formula & space group & case & method & remark & ΔHf [eV/atom] \\
\hline
Co₅LiSe₈ & No. 216 & - & DFT-r2SCAN & - & -0.4 \\
A15 AuZr₃ & No. 223 & - & revPBE+D3 & - & -0.4 \\
Mo₂V₄N₃ & No. 5 & - & DFT-PBEsol & - & -0.9 \\
Ag₂Ti₃Ge₃ & No. 14 & - & DFT-r2SCAN & - & -0.4 \\
In₂Ti & No. 65 & - & DFT-PBEsol & - & -0.1 \\
AlFeTa₄ & No. 124 & - & DFT-r2SCAN & - & -0.1 \\
NiPt₅Sb & No. 123 & - & DFT-PBEsol & - & -0.1 \\
ZrNi₄Cu₃O₁₂ & No. 204 & - & r2SCAN+U & - & -1.3 \\
YLaP₂ & No. 123 & - & PET-MAD-S 1.6 (machine-learned potential) & - & -1.8 \\
PuTl₂Br₂Cl₄ & No. 12 & - & r2SCAN+U & - & -1.6 \\
Ru₃Si & No. 123 & - & DFT-HSE06 & - & -0.3 \\
W2CrMn3 & R-3m & - & DFT-r2SCAN & doubtful & 0.1 \\
GaTiF6 & P-1 & - & r2SCAN+U & - & -3.3 \\
ordered Sc₀.₂In₀.₈N & No. 156 & - & DFT-r2SCAN & - & -0.5 \\
Li2ZnTiO4 & C2/m & no spin & r2SCAN+U & - & -2.5 \\
Ba5Ca & Amm2 & - & BEEF-vdW & doubtful: it includes the strain energy of another functional's geometry & 0.0 \\
ordered MgS₀.₅Se₀.₅ & No. 156 & - & DFT-PBEsol & - & -1.3 \\
V₃BiO₆ & No. 14 & - & r2SCAN+U+rVV10 & - & -2.2 \\
Cu₄Sr₂GeSb₃ & No. 115 & - & DFT-r2SCAN & - & -0.5 \\
FeCu₃K₂F₁₂ & No. 2 & - & r2SCAN+U & - & -2.3 \\
MoZrTa₂P₄ & No. 25 & - & DFT-r2SCAN & - & -1.0 \\
ordered Sn₀.₅Ge₂.₅N₄ & No. 216 & - & BEEF-vdW & - & 0.2 \\
C₅H₁₀N₃O₄P & No. 2 & - & r2SCAN+rVV10 & - & -0.7 \\
V₃Ti₂Cr₃Li₄O₁₆ & No. 1 & - & r2SCAN+U & - & -2.6 \\